DFT results

ε-silver vanadium oxide by SevenNet-0+D3(BJ) (machine-learned potential) => volume of the conventional unit cell 418.5 Å³, number of formula units Z 2
Sc2NiAuC (space group P4/mmm) by r²SCAN => volume of the conventional unit cell 76.55 Å³, number of atoms in the cell 5
Mg3W2Cl12 (space group P-31m) by r2SCAN+rVV10 => volume of the conventional unit cell 394.2 Å³, number of atoms in the cell 17, volume per atom 23.19 Å³
Hf2TiRu3Fe3Si3 (space group Imm2) by r²SCAN => volume of the conventional unit cell (Z = 2) 316.9 Å³
Ag3Sn5 (space group Pmmm) by GGA-PBEsol => volume of the unit cell (Z = 1) 179.8 Å³
Hg2InBi5 (space group Cm) by r2SCAN+rVV10 => conventional cell volume (Z = 2) 481.3 Å³
MnFe2Pt3 (space group P2/m) by PET-OMat-S (machine-learned potential) => unit cell volume (Z = 1) 85.80 Å³
Tl (space group Fm-3m) by LDA => unit cell volume (4 atoms) 109.9 Å³, volume per atom 27.49 Å³